Calculated properties

compound	space group	functional	remark	result
Ni7Mg	Fm-3m, #225	TM	-	cell volume V 349.3 Å³; number of atoms in the cell 32; volume per atom 10.91 Å³
Co3Pt2Cu2	I4/mmm	PET-OMat-S (machine-learned potential)	-	cell volume V 176.8 Å³; number of atoms in the cell 14
BaAg2SiSTe3	Cm, #8	PBEsol	-	cell volume V (Z = 2) 465.8 Å³; volume per atom 29.12 Å³
Sc5PSe4	I4/m, #87	SevenNet-l3i5 (machine-learned potential)	-	cell volume V (20 atoms) 403.6 Å³; volume per atom 20.18 Å³
Ge3Si2	Imma, #74	AM05	-	cell volume V 440.3 Å³; number of atoms in the cell 20; volume per atom 22.02 Å³
YCuSi2	P2_1/m, #11	r2SCAN	-	cell volume V 134.9 Å³; number of formula units Z 2; volume per atom 16.86 Å³
GaAl4P2Sb2As	C2	r2SCAN	-	cell volume V (40 atoms) 970.1 Å³
ScW2B4	Immm, #71	PET-OMAD-S (machine-learned potential)	-	cell volume V (Z = 2) 138.1 Å³
HfZrLiAg	P4mm, #99	r2SCAN	-	cell volume V 79.53 Å³; number of formula units Z 1; volume per atom 19.88 Å³
lutetium oxysulphide (Lu2O2S)	P-3m1, #164	PBE	-	cell volume V 78.35 Å³; number of formula units Z 1; volume per atom 15.67 Å³
AuZn2Al6	P-62m, #189	PBEsol	-	cell volume V 147.3 Å³; number of atoms in the cell 9
lithia (Li2O)	Fm-3m, #225	PBEsol	-	cell volume V 95.88 Å³; number of formula units Z 4
Cu2Si	C2/c	r2SCAN	-	cell volume V 143.9 Å³; number of formula units Z 4
Ag2In2SiS6	Cc, #9	r2SCAN+rVV10	-	cell volume V (Z = 4) 991.8 Å³; volume per atom 22.54 Å³
Al4PAs2Sb	I-42m, #121	PET-OMAD-S (machine-learned potential)	-	cell volume V (16 atoms) 377.6 Å³
VCoGe	Pnma, #62	MACE-MPA-0 (machine-learned potential)	-	cell volume V (12 atoms) 155.6 Å³
TlRuO4	I4_1/a, #88	r2SCAN	-	cell volume V 410.9 Å³; number of formula units Z 4; volume per atom 17.12 Å³
Ir2CdGa	P4/mmm, #123	r2SCAN	-	cell volume V 60.63 Å³; number of formula units Z 1
In3CrNi2O6	C2/m	r2SCAN	-	cell volume V (Z = 2) 295.3 Å³
Ag3Co	I4/mmm, #139	r2SCAN+rVV10	not the ground state	cell volume V 126.6 Å³; number of formula units Z 2
disodium selenide (Na2Se)	I4_1/acd, #142	r2SCAN+rVV10	-	cell volume V (Z = 8) 584.6 Å³
FeCuBi2O6	R3	PET-OMat-S (machine-learned potential)	not the ground state	cell volume V (hexagonal axes) 374.4 Å³; number of atoms in the cell 30
MgCd3Ta2Pd18	I4mm, #107	MACE-MPA-0 (machine-learned potential)	-	cell volume V 773.2 Å³; number of formula units Z 2
W4Si3	I-43d, #220	r2SCAN	-	cell volume V (Z = 4) 418.9 Å³
YAl5As5Se	P1, #1	PET-OMat-S (machine-learned potential)	-	cell volume V 239.0 Å³; number of formula units Z 1; volume per atom 19.92 Å³
Zr2SeS	P-3m1, #164	PBEsol	-	cell volume V 290.5 Å³; number of formula units Z 4
La2FeIr4Sn3	P-4m2, #115	r2SCAN	-	cell volume V 210.8 Å³; number of formula units Z 1; volume per atom 21.08 Å³
ScPtGa	P6_3/mmc, #194	HSE06	-	cell volume V (Z = 2) 102.5 Å³; volume per atom 17.09 Å³
Rb4IrO4	I4/m	PBEsol	not the ground state	cell volume V (18 atoms) 371.3 Å³
CdZn5O6	Cm, #8	CHGNet 0.3.0+D3(BJ) (machine-learned potential)	-	cell volume V (Z = 2) 307.4 Å³
GeMoSe5	Pc	r2SCAN+rVV10	-	cell volume V 732.8 Å³; number of formula units Z 4
Gd3Zn4Ge4	Immm, #71	PBE+U	-	cell volume V (Z = 2) 437.8 Å³